DFT results

We ran r2SCAN on Sr2BiRuO6 (space group P21/c) and found that its constant-volume heat capacity at 50 K is 51 J/(mol K), its constant-volume heat capacity at 100 K is 111 J/(mol K), its constant-volume heat capacity at 200 K is 181 J/(mol K), its constant-volume heat capacity at 298 K is 211 J/(mol K), its constant-volume heat capacity at 600 K is 238 J/(mol K) and its constant-volume heat capacity at 1000 K is 245 J/(mol K).
We ran r2SCAN on Ni14RhCu (space group Amm2) and found that its distance to the convex hull is 35 meV atom⁻¹, its cohesion energy is 4.62 eV atom⁻¹, its DOS at EF is 1.20 per eV per atom, its unenhanced Sommerfeld coefficient γ is 45.1 mJ/(mol K²) and its ρ is 9.44 g cm⁻³.